| Compound | Space group | Theory | Result |
|---|---|---|---|
| GeIrO4 | P2/c | r²SCAN | unit cell volume 119.4 Å³; number of formula units Z 2; volume per atom 9.950 Å³ |
| Rh3PtGa2 | P2/m | r²SCAN | unit cell volume (6 atoms) 83.76 Å³ |